## cesium triborate in P212121, no. 19, electron carriers
HSE06+SOC results
Seebeck coefficient at 300 K and a carrier concentration of 1e+18 cm⁻³: -414 μV K⁻¹
Seebeck coefficient at 300 K and a carrier concentration of 1e+19 cm⁻³: -223 μV K⁻¹
Seebeck coefficient at 300 K and a carrier concentration of 1e+20 cm⁻³: -74 μV K⁻¹

## BaGeTeO6 in P-31c, no. 163, holes
r²SCAN+SOC results
remark: The holes are so heavy that they may hop rather than move in bands, which the calculation assumes
Seebeck coefficient at 300 K and a carrier concentration of 1e+18 cm⁻³: 770 μV K⁻¹
Seebeck coefficient at 300 K and a carrier concentration of 1e+19 cm⁻³: 571 μV K⁻¹
Seebeck coefficient at 300 K and a carrier concentration of 1e+20 cm⁻³: 374 μV K⁻¹
Seebeck coefficient at 300 K and a carrier concentration of 1e+21 cm⁻³: 180 μV K⁻¹

## Ba2InGaO5 in Imma, no. 74, electron carriers
HSE06+SOC results
Seebeck coefficient at 300 K and a carrier concentration of 1e+18 cm⁻³: -334 μV K⁻¹
Seebeck coefficient at 300 K and a carrier concentration of 1e+19 cm⁻³: -152 μV K⁻¹
Seebeck coefficient at 300 K and a carrier concentration of 1e+20 cm⁻³: -41 μV K⁻¹

## Cs2TlBiF6 in Fm-3m, no. 225, holes
r²SCAN+SOC results
Seebeck coefficient at 300 K and a carrier concentration of 1e+18 cm⁻³: 371 μV K⁻¹
Seebeck coefficient at 300 K and a carrier concentration of 1e+19 cm⁻³: 184 μV K⁻¹
Seebeck coefficient at 300 K and a carrier concentration of 1e+20 cm⁻³: 56 μV K⁻¹

## maximum microcline (KAlSi3O8), electron carriers
r²SCAN+SOC results
Seebeck coefficient at 300 K and a carrier concentration of 1e+18 cm⁻³: -406 μV K⁻¹
Seebeck coefficient at 300 K and a carrier concentration of 1e+19 cm⁻³: -215 μV K⁻¹
Seebeck coefficient at 300 K and a carrier concentration of 1e+20 cm⁻³: -69 μV K⁻¹

## LiGeNbO5 in Pnma, holes
r²SCAN+SOC results
Seebeck coefficient at 300 K and a carrier concentration of 1e+18 cm⁻³: 692 μV K⁻¹
Seebeck coefficient at 300 K and a carrier concentration of 1e+19 cm⁻³: 494 μV K⁻¹
Seebeck coefficient at 300 K and a carrier concentration of 1e+20 cm⁻³: 298 μV K⁻¹
Seebeck coefficient at 300 K and a carrier concentration of 1e+21 cm⁻³: 120 μV K⁻¹

## ordered Mg0.875Cd0.0625Zn0.0625O in Pmmm, no. 47, holes
HSE06+SOC results
Seebeck coefficient at 300 K and a carrier concentration of 1e+18 cm⁻³: 525 μV K⁻¹
Seebeck coefficient at 300 K and a carrier concentration of 1e+19 cm⁻³: 327 μV K⁻¹
Seebeck coefficient at 300 K and a carrier concentration of 1e+20 cm⁻³: 132 μV K⁻¹
Seebeck coefficient at 300 K and a carrier concentration of 1e+21 cm⁻³: 15 μV K⁻¹

## SrSnS2 in P21/c, no. 14, electron carriers
HSE06+SOC results
Seebeck coefficient at 300 K and a carrier concentration of 1e+18 cm⁻³: -474 μV K⁻¹
Seebeck coefficient at 300 K and a carrier concentration of 1e+19 cm⁻³: -281 μV K⁻¹
Seebeck coefficient at 300 K and a carrier concentration of 1e+20 cm⁻³: -118 μV K⁻¹
Seebeck coefficient at 300 K and a carrier concentration of 1e+21 cm⁻³: -28 μV K⁻¹

## Ba3Y4O9 in R32, no. 155, holes
HSE06+SOC results
remark: The holes are so heavy that they may hop rather than move in bands, which the calculation assumes
Seebeck coefficient at 300 K and a carrier concentration of 1e+18 cm⁻³: 709 μV K⁻¹
Seebeck coefficient at 300 K and a carrier concentration of 1e+19 cm⁻³: 512 μV K⁻¹
Seebeck coefficient at 300 K and a carrier concentration of 1e+20 cm⁻³: 322 μV K⁻¹
Seebeck coefficient at 300 K and a carrier concentration of 1e+21 cm⁻³: 159 μV K⁻¹

## BiMgO2F in P4mm, electrons
HSE06+SOC results
Seebeck coefficient at 300 K and a carrier concentration of 1e+18 cm⁻³: -411 μV K⁻¹
Seebeck coefficient at 300 K and a carrier concentration of 1e+19 cm⁻³: -215 μV K⁻¹
Seebeck coefficient at 300 K and a carrier concentration of 1e+20 cm⁻³: -62 μV K⁻¹

## ordered Hg0.5Zn0.5Se in Pmn21, no. 31, electron carriers
HSE06+SOC results
Seebeck coefficient at 300 K and a carrier concentration of 1e+18 cm⁻³: -185 μV K⁻¹
Seebeck coefficient at 300 K and a carrier concentration of 1e+19 cm⁻³: -59 μV K⁻¹

## AgB4O6F in C2, no. 5, holes
r²SCAN+SOC results
remark: The holes are so heavy that they may hop rather than move in bands, which the calculation assumes
Seebeck coefficient at 300 K and a carrier concentration of 1e+18 cm⁻³: 816 μV K⁻¹
Seebeck coefficient at 300 K and a carrier concentration of 1e+19 cm⁻³: 617 μV K⁻¹
Seebeck coefficient at 300 K and a carrier concentration of 1e+20 cm⁻³: 419 μV K⁻¹
Seebeck coefficient at 300 K and a carrier concentration of 1e+21 cm⁻³: 220 μV K⁻¹